formula & space group & method & result \\
\hline
trigonal B$_{2}$NSb & P3m1 & PET-OMAD-S (machine-learned potential) & volume of the unit cell 46.92 Å³; number of formula units Z 1 \\
orthorhombic Au$_{3}$Cu & Pmmn & r²SCAN & volume of the unit cell (Z = 2) 129.4 Å³; volume per atom 16.18 Å³ \\
orthorhombic strontium scandate & Cmcm & r²SCAN & volume of the unit cell (Z = 4) 352.1 Å³ \\
hexagonal Ti$_{3}$Pt$_{3}$GeSi$_{2}$ & P$\bar{6}$ & SevenNet-0 (machine-learned potential) & volume of the unit cell (9 atoms) 139.5 Å³ \\